Simulation summary

Crystal  Symmetry  Method  Result
Y5As2O10Cl  C2/m, #12  r²SCAN  conventional cell volume 519.1 Å³; number of formula units Z 2
In2BiSe  P4/mmm, #123  GGA-PBEsol  conventional cell volume (4 atoms) 109.0 Å³; volume per atom 27.25 Å³
Al3B3N3SbP2  P31m  PET-OMat-S (machine-learned potential)  conventional cell volume 150.6 Å³; number of formula units Z 1
Mg2SiGeO6  Cm  r²SCAN  conventional cell volume 213.6 Å³; number of formula units Z 2; volume per atom 10.68 Å³
Sr3Ni2In3  C2/m  r²SCAN  conventional cell volume (16 atoms) 434.7 Å³
Nb3VC2  P3m1, #156  r²SCAN  conventional cell volume (6 atoms) 80.02 Å³
CsFeTe2  C2/c, #15  PET-OMat-S (machine-learned potential)  conventional cell volume 628.4 Å³; number of formula units Z 4
MnAsO3  R3m, #160  PET-OMat-S (machine-learned potential)  conventional cell volume (hexagonal axes, Z = 3) 203.9 Å³
NiV2F12  R-3, #148  r2SCAN+U  conventional cell volume (hexagonal axes) 562.0 Å³; number of atoms in the cell 45
ordered AlP0.6As0.4  I-4m2, #119  GGA-PBEsol  conventional cell volume 428.3 Å³; number of atoms in the cell 20
Pd2Sb  Pnma, #62  r²SCAN  conventional cell volume (12 atoms) 207.8 Å³
Gd3AlC  Pm-3m, #221  PET-OMat-S (machine-learned potential)  conventional cell volume 120.2 Å³; number of formula units Z 1
Mg2Ge  P-62m  r²SCAN  conventional cell volume 178.8 Å³; number of formula units Z 3
IrF4  Fdd2, #43  GGA-PBEsol  conventional cell volume (Z = 8) 522.9 Å³
LaHfTa5Mo3  P4/nmm, #129  r²SCAN  conventional cell volume (Z = 2) 386.0 Å³; volume per atom 19.30 Å³
FeCo3B2  Fmm2, #42  MACE-MPA-0 (machine-learned potential)  conventional cell volume 209.5 Å³; number of formula units Z 4; volume per atom 8.731 Å³
CuVO3  Pna21, #33  r2SCAN+U  conventional cell volume 198.8 Å³; number of atoms in the cell 20
V2MoS4Se2  P3m1, #156  rev-vdW-DF2  conventional cell volume 168.7 Å³; number of atoms in the cell 9
L12 MnPt3  -  MACE-MPA-0 (machine-learned potential)  conventional cell volume 60.66 Å³; number of formula units Z 1
pyrite-type SnN2  -  LDA  conventional cell volume (12 atoms) 127.6 Å³
SrNiIrZn  R3m, #160  r²SCAN  conventional cell volume (hexagonal axes, 12 atoms) 242.9 Å³
YBiAl2O6  R32, #155  GGA-PBE  conventional cell volume (hexagonal axes, 30 atoms) 321.9 Å³
TiGe  Cmcm, #63  r²SCAN  conventional cell volume (8 atoms) 143.3 Å³; volume per atom 17.91 Å³
hexagonal MnFeP  -  r²SCAN  conventional cell volume 103.6 Å³; number of formula units Z 3; volume per atom 11.51 Å³
perovskite SrHfS3  -  r²SCAN  conventional cell volume (Z = 4) 465.6 Å³
Tl2LiAgThO4  Cm, #8  r2SCAN+D4  conventional cell volume (18 atoms) 344.4 Å³; volume per atom 19.13 Å³
Sr3Pd4P4  Pmmm, #47  r²SCAN  conventional cell volume 217.8 Å³; number of formula units Z 1; volume per atom 19.80 Å³
Li4CrMoO6  C2, #5  r2SCAN+U  conventional cell volume (Z = 2) 214.3 Å³
Mo2O5  P21/c, #14  r2SCAN+rVV10  conventional cell volume (28 atoms) 324.0 Å³
C9H8MgN2O6  Cc, #9  r2SCAN+rVV10  conventional cell volume 980.7 Å³; number of formula units Z 4
SnC5Si2  I-4, #82  OFR2  conventional cell volume (16 atoms) 165.2 Å³
CdRh2Sn  Fm-3m, #225  GGA-PBEsol  conventional cell volume 256.9 Å³; number of formula units Z 4